Within r2SCAN+rVV10, CuHgInTe3 in Cm, #8 (calculated at 300 K) is found to have a lattice contribution to the thermal conductivity of 1.8 W m⁻¹ K⁻¹, an isotopically pure lattice thermal conductivity of 1.8 W m⁻¹ K⁻¹, a phonon thermal conductivity κph in grains of size 100 nm of 0.99 W m⁻¹ K⁻¹, a phonon thermal diffusivity Dph of 1.4 mm²/s, an isochoric volumetric heat capacity of 1.29 MJ/(m³ K) and a heat-capacity-weighted mean anharmonic linewidth relative to frequency (%) of 3.6.

Within r2SCAN with HSE06 band edges, ScB12 on CdTe (001) (remark: this method failed its lab check) is found to have a barrier height ΦBn of 0.09 eV and a barrier height ΦBp of 1.16 eV.

a-Ge18Se45.9Te36.1 was studied in HSE06 hybrid DFT (remark: a learned potential made the glass), where its calculated electronic gap not counting tail states equals 1.749 eV.

Within DFT (PBEsol), Nb2TiVS5O3 in Cm, #8 (remark: doubtful: the cell and its end members may not have kept one structure) is found to have a ΔE_mix vs. Cmmm Nb2TiVO8 and Cmmm Nb2TiVS8 of 88.7 meV/atom.

Within r2SCAN meta-GGA, LaOS in Cmce, #64 is found to have a most intense Raman peak of 482 cm-1, a percentage contribution of the strongest mode to the total integrated Raman intensity of 45, an absolute Raman scattering efficiency of the strongest line of 890 ×10⁻⁹ per cm per sr, a total Raman efficiency S_tot of 2000 ×10⁻⁹ per cm per sr and an isotropic average of the electronic dielectric tensor of 5.32.

Within r2SCAN meta-GGA, the (0 0 1) surface of Nb5Mn3 in P4/mmm, #123 (terminated by Nb over Mn, Nb, Nb, Mn, Nb and Mn) is found to have an electron work function of 4.24 eV.

Within r2SCAN+rVV10, Cs2SBr6 in Fm-3m, #225 is found to have a shortest S–Br bond length of 2.51 Å and a shortest Cs–Br bond length of 3.74 Å.

Cs2US4 in I4/mmm, #139 was studied in r2SCAN+rVV10 shifted to the HSE06 gap, where its calculated absorption onset relative to the band gap equals 0.06 eV, its direct absorption onset at α = 10 μm⁻¹ equals 1.53 eV and its ideal solar cell efficiency for a 0.5 μm thick absorber with direct absorption only equals 31.3 %.

A random substitutional alloy of Mo0.881W0.119S2 in P63/mmc, #194 was studied in HSE06 hybrid DFT, where its separation between the VBM and the conduction-band edge close to wave vector (0.17, 0.17, 0) equals 1.50 eV.

Ca3AuGa2 in Cmmm, #65 was studied in r2SCAN meta-GGA, where its density of electronic states at εF equals 0.49 per eV per atom.

Within DFT-LDA, Au5Cu3 in P4/mmm, #123 is found to have an atomic volume of 14.4 A^3/atom.

The (11-20) surface of trigonal Li2ZrF6 (5.0 Å thick film) was studied in r2SCAN meta-GGA, where its surface ionization potential (IP) equals 9.09 eV.

Rb2Ag2PdCl6 in C2/m was studied in HSE06 hybrid DFT, where its calculated energy gap equals 2.83 eV.

R-3m CuGaO2(01-12) on Pm-3m BaSnO3(100) was studied in r2SCAN+rVV10 with HSE06 band edges, where its barrier height for holes going from CuGaO2 to BaSnO3 equals 1.88 eV and its barrier height for electrons going from BaSnO3 to CuGaO2 equals 1.73 eV.

La3HfPd12 in P4/mmm, #123 was studied in r2SCAN meta-GGA, where its maximum ρλ over the transport axes equals 30.1 ×10⁻¹⁶ Ω m².

Within HSE06 + spin-orbit coupling, Cu4In3AlSe8 in P1, #1 is found to have an undoped Seebeck coefficient α at 600 K (scattering rate ∝ DOS) of -837 uV/K and an undoped Seebeck coefficient α at 900 K (scattering rate ∝ DOS) of -547 uV/K.

Within HSE06 + spin-orbit coupling, conduction electrons in BaNb2O3(AsO4)2 in R-3m, #166 is found to have a thermoelectric power (TEP) at 900 K with doping of 1e+18 per cubic centimetre of -711 uV/K, a thermoelectric power (TEP) at 900 K with doping of 1e+19 per cubic centimetre of -514 uV/K, a thermoelectric power (TEP) at 900 K with doping of 1e+20 per cubic centimetre of -324 uV/K and a thermoelectric power (TEP) at 900 K with doping of 1e+21 per cubic centimetre of -183 uV/K.

Lead at the silver position (6-fold site) in BaAg2Bi2 in P-1, #2 (1 in every 12 substituted) was studied in r2SCAN meta-GGA, where its substitution energy equals 0.42 eV.

Ga2SbP in I-42d was studied in Boltzmann equation in r2SCAN, where its off-diagonal fraction κOD/κL at room temperature (BTE, r2SCAN) equals 0.49 %, its κL anisotropy (max/min) at room temperature from the r²SCAN phonon BTE equals 1.12, its lattice contribution to the thermal conductivity along the least conducting axis at room temperature, calculated by solving the BTE with the r²SCAN functional equals 25.44 W m⁻¹ K⁻¹, its r2SCAN Boltzmann-equation mean phonon linewidth relative to frequency at room temperature equals 0.50 % and its lattice thermal conductivity (κxx + κyy + κzz)/3 at room temperature in r2SCAN equals 27.5 W m⁻¹ K⁻¹.

Within r2SCAN meta-GGA, MgSrAu2Zn2 in P-3m1, #164 (remark: doubtful) is found to have a c-axis electron-phonon resistivity at room temperature of 33.65 μΩ·cm.

Within r2SCAN meta-GGA, a random substitutional alloy of La3Ir0.25Nb0.75O7 in Cmcm, #63 is found to have an atomic volume of 14.9 A^3/atom.

GePtO4 in I41md, #109 was studied in r2SCAN meta-GGA, where its minimum optical phonon frequency ω_min at the Γ point (imaginary modes negative) equals 71.24 cm-1.

Within r2SCANh, SrTa2O6 in P4/mmm, #123 is found to have a calculated minimum vertical band gap of 4.011 eV. In experiments on SrTa2O6 (orthorhombic, Pnma), the band gap is 4.4 eV.

ZrRhPdGa in F-43m, #216 was studied in r2SCAN meta-GGA, where its ωp equals 4.23 eV, its rms electron group velocity at EF equals 4.05 ×10⁵ m/s and its electrical resistivity times electron MFP equals 11.9 ×10⁻¹⁶ Ω m².